Simulation summary

Fe3Ni6Rh [P21/m]
functional: r2SCAN
E_above_hull: 78 meV/atom
energy of cohesion: 4.81 eV/atom
DOS at the Fermi level: 0.68 per eV per atom
bare Sommerfeld coefficient: 16.0 mJ/(mol K²)
density ρ: 9.11 g/cm^3

TiNiCuAl [F-43m]
functional: r2SCAN
E_above_hull: 0.0 meV/atom
energy of cohesion: 4.71 eV/atom
DOS at the Fermi level: 0.45 per eV per atom
bare Sommerfeld coefficient: 4.24 mJ/(mol K²)
density ρ: 6.35 g/cm^3

TiNiAl [Amm2]
functional: r2SCAN
E_above_hull: 52 meV/atom
energy of cohesion: 4.83 eV/atom
DOS at the Fermi level: 0.65 per eV per atom
bare Sommerfeld coefficient: 4.59 mJ/(mol K²)
density ρ: 5.34 g/cm^3

BaPuPt2As2 [P-3m1]
functional: r2SCAN
E_above_hull: 0.0 meV/atom
energy of cohesion: 4.92 eV/atom
DOS at the Fermi level: 0.95 per eV per atom
bare Sommerfeld coefficient: 13.44 mJ/(mol K²)
density ρ: 10.92 g/cm^3
formation energy with SOC: -1.167 eV/atom

Sc4CoPd2Ag [R-3m]
functional: r2SCAN
E_above_hull: 34 meV/atom
energy of cohesion: 4.57 eV/atom
DOS at the Fermi level: 0.54 per eV per atom
bare Sommerfeld coefficient: 10.24 mJ/(mol K²)
density ρ: 6.50 g/cm^3

MgCrV3S8 [R3m]
functional: r2SCAN
E_above_hull: 39 meV/atom
energy of cohesion: 4.45 eV/atom
DOS at the Fermi level: 0.45 per eV per atom
bare Sommerfeld coefficient: 13.9 mJ/(mol K²)
density ρ: 3.32 g/cm^3

La3Ir3Zn2 [Cmcm]
functional: r2SCAN
E_above_hull: 66 meV/atom
energy of cohesion: 5.16 eV/atom
DOS at the Fermi level: 0.54 per eV per atom
bare Sommerfeld coefficient: 10.16 mJ/(mol K²)
density ρ: 10.58 g/cm^3
formation energy with SOC: -0.623 eV/atom

CsTa4S8 [R-3m]
functional: r2SCAN+rVV10
E_above_hull: 92 meV/atom
energy of cohesion: 5.78 eV/atom
DOS at the Fermi level: 0.58 per eV per atom
bare Sommerfeld coefficient: 17.8 mJ/(mol K²)
density ρ: 5.35 g/cm^3
formation energy with SOC: -1.251 eV/atom

YMgAgZn [F-43m]
functional: r2SCAN
E_above_hull: 2 meV/atom
energy of cohesion: 2.87 eV/atom
DOS at the Fermi level: 0.45 per eV per atom
bare Sommerfeld coefficient: 4.24 mJ/(mol K²)
density ρ: 5.84 g/cm^3

ZrNiRuGa [F-43m]
functional: r2SCAN
E_above_hull: 78 meV/atom
energy of cohesion: 5.39 eV/atom
DOS at the Fermi level: 0.57 per eV per atom
bare Sommerfeld coefficient: 5.40 mJ/(mol K²)
density ρ: 8.99 g/cm^3

Mg2Zn2Ga7 [C2/m]
functional: r2SCAN
E_above_hull: 115 meV/atom
energy of cohesion: 2.36 eV/atom
DOS at the Fermi level: 0.30 per eV per atom
bare Sommerfeld coefficient: 7.8 mJ/(mol K²)
density ρ: 5.55 g/cm^3

HfPd6Au2 [P42/mnm]
functional: r2SCAN
E_above_hull: 0.0 meV/atom
energy of cohesion: 4.67 eV/atom
DOS at the Fermi level: 0.37 per eV per atom
bare Sommerfeld coefficient: 7.83 mJ/(mol K²)
density ρ: 14.08 g/cm^3
formation energy with SOC: -0.479 eV/atom